Simulation summary

BiRh3O6 (Cmmm) was studied in DFT-r2SCAN, where its colour CIELAB (L*) equals 65, its colour CIELAB (a*) equals -4, its colour CIELAB (b*) equals -4 and its colour CIELAB (C*) equals 6.
Within DFT-HSE06, the monoclinic Tl2CO3 (2 0 1) surface (C2/m, No. 12) (top layer Tl, then O, from the bulk band edges) is found to have a surface ionization energy of 5.91 eV.
monoclinic VPdSe4 (Cm, No. 8) was studied in r2SCAN+rVV10, where its resistivity times mean free path along worst axis equals 186 ×10⁻¹⁶ Ω m² and its spin polarisation of current equals 45 %.
Within r2SCAN+U+rVV10, tetragonal In4Mn3Cl10 (I4/mmm, No. 139) is found to have an energy above hull of 33 meV/atom and a density of 3.69 g/cm³.
Within DFT-r2SCAN, trigonal LuSr2S3 (P-3m1, No. 164) is found to have a contrast of the reflectance between polarisations at 633 nm of 27 points, a mean ε2 of the transitions between bands from 800 to 2500 nm of 7.4, a mean absorption of a small sphere in water from 700 to 1350 nm of 32.5 μm² per μm³ and a mean absorption of a small sphere in water from 400 to 700 nm of 7.8 μm² per μm³.
tetragonal GaInLi2S4 (I-4, No. 82) was studied in r2SCAN shifted to the HSE06 gap, where its refractive index at 589 nm (across c) equals 2.24 and its refractive index at 589 nm (along c) equals 2.26.
trigonal Y2CaNS2 (P-3m1, No. 164) was studied in DFT-r2SCAN, where its shear modulus equals 69 GPa and its Young's modulus equals 169 GPa.
orthorhombic Zn10Cu2Sr (Fmmm, No. 69) was studied in DFT-r2SCAN, where its quadrupole coupling size (Cu) equals 9.29 MHz and its highest NQR line (Cu) equals 4.66 MHz.
Within DFT-r2SCAN, CaReO4 (Pbcn) is found to have a net moment of 0.17 μB per atom.
hexagonal YF3 (P6_3/m, No. 176) was studied in DFT-HSE06, where its theoretical band gap equals 10.43 eV.
monoclinic SrO2 (C2/c, No. 15) was studied in DFT-PBEsol, where its shortest distance from O to its first shell of neighbours equals 1.493 Å and its longest distance from O to its first shell of neighbours equals 1.493 Å.
Within DFT-r2SCAN, monoclinic TiNaRbO3 (C2/c, No. 15) is found to have an energy of formation of -2.67 eV per atom.
triclinic AlInCu2Se3S (P1, No. 1) was studied in HSE06 + spin-orbit coupling, where its undoped conductivity over relaxation time (best conducting, 900 K) equals 0.00043 ×10¹⁸ per Ω m s, its undoped conductivity over relaxation time (second, 900 K) equals 0.00041 ×10¹⁸ per Ω m s and its undoped conductivity over relaxation time (third, 900 K) equals 0.00037 ×10¹⁸ per Ω m s.
The 119Sn Mössbauer spectrum of GaCrSnO6 (P42nm) was studied in DFT-r2SCAN, where its isomer shift against CaSnO3 or SnO2 (Sn) equals 0.14 mm/s, its quadrupole splitting (Sn) equals -0.52 mm/s, its field gradient Vzz (Sn) equals 6.12 ×10²¹ V/m² and its field gradient's asymmetry (Sn) equals 0.35.
A (010) surface slab of MnIr2Te6 (about 8 Å thick (on the ordered crystal's own axes), with Rh for the outermost Ir) was studied in DFT (LDA), where its work function equals 4.83 eV.
the cubic Ru4CeP12 (1 1 0) surface (Im-3, No. 204) (top layer half a plane of P, then Ru2P2, from the bulk band edges) was studied in DFT-r2SCAN, where its surface electron affinity equals 4.66 eV.